Simulation summary

Compound & Space group & Case & Functional & Remark & Result \\
\hline
hafnium oxide (HfO$_{2}$) & Pca2$_{1}$ & interstitial Ta (Ta$_{i}$) diffusion, polar orthorhombic, q = +5 & hybrid DFT (HSE06) & - & migration barrier (along [0 0 1]) 2.66 eV \\
In2O3 & - & Ag migration by the interstitial mechanism, bixbyite, charge +1 & RPA+ on r2SCAN's orbitals & this method missed its lab check & migration barrier (in all three dimensions) 1.25 eV \\
lanthanum oxide (La$_{2}$O$_{3}$) & - & interstitial B (B$_{i}$) diffusion, hexagonal, q = +3 & CCSD(T) embedded in RPA+ & The lowest form's or the saddle's largest moves, in the smaller cell and then in HSE06, add up to over 0.8 Å, so HSE06's value is less sure; this method missed its lab check & migration barrier (within the (0 0 1) plane) 1.18 eV \\
BN & - & interstitial K (K$_{i}$) diffusion, zinc-blende, q = +1 & RPA+ on r2SCAN's orbitals & The program warned of close_contact; this method missed its lab check & migration barrier (in all three dimensions) 1.52 eV \\
magnesium oxide (MgO) & - & interstitial B (B$_{i}$) diffusion, rock-salt, q = -1, unpaired electrons: 2 & RPA+ on HSE06's orbitals & this method missed its lab check & migration barrier (in all three dimensions) 2.98 eV \\
bismuth tungsten oxide (Bi$_{2}$WO$_{6}$) & Aea2 & O vacancy migration, ion charge: -2, path: the easiest & HSE06 on a learned potential's paths & - & migration barrier 0.40 eV \\
indium phosphide (InP) & - & interstitial Pd (Pd$_{i}$) diffusion, zinc-blende, q = 0 & RPA+ on r2SCAN's orbitals & - & migration barrier (in all three dimensions) 0.54 eV \\
ZrSiO$_{4}$ & I4$_{1}$/amd & interstitial Ca (Ca$_{i}$) diffusion, zircon-type, q = +2 & DFT (r2SCAN) & - & migration barrier (along [0 0 1]) 0.07 eV; upper bound on the migration barrier (in all three dimensions) 1.78 eV \\
calcium oxide (CaO) & - & O vacancy migration, rock-salt, q = +2 & hybrid DFT (HSE06) & not checked against measurements & migration barrier (one hop, over the shortest distance, 3.39 Å) 1.82 eV \\
inverse perovskite Ba$_{3}$GeO & Pnma & Ba vacancy migration, ion charge: 2, path: the easiest & r2SCAN+rVV10 on a learned potential's paths & - & migration barrier 0.46 eV \\
ZnTe & F-43m & Mn migration by the interstitial mechanism, zinc-blende, charge +1, unpaired electrons: 4 & DFT (r2SCAN) & - & migration barrier (in all three dimensions) 0.41 eV \\
primitive tetragonal Rh$_{4}$YB$_{4}$ & - & B vacancy migration, path: the easiest & r2SCAN on a learned potential's paths & - & migration barrier 1.64 eV \\
Si$_{2}$N$_{2}$O & - & interstitial Cu (Cu$_{i}$) diffusion, orthorhombic, q = 0, unpaired electrons: 1 & hybrid DFT (HSE06) & this method missed its lab check & migration barrier (along [0 0 1]) 0.27 eV \\
lanthanum aluminum oxide (LaAlO$_{3}$) & - & Vac$_{O}$-mediated N$_{O}$ diffusion, rhombohedral, q = +1 & DFT (r2SCAN) & this method missed its lab check & migration barrier (in all three dimensions) 1.22 eV \\
gallium antimonide (GaSb) & - & interstitial Ar (Ar$_{i}$) diffusion, zinc-blende, q = 0 & RPA+ on HSE06's orbitals & - & migration barrier (in all three dimensions) 1.27 eV \\
Sc2O3 & Ia-3 & N migration by the interstitial mechanism, bixbyite, charge -3 & DFT (r2SCAN) & In r2SCAN a form with the displaced host atom further from the guest, or the host further rearranged, lies up to 0.3 eV below the lowest compact form & migration barrier (in all three dimensions) 2.24 eV \\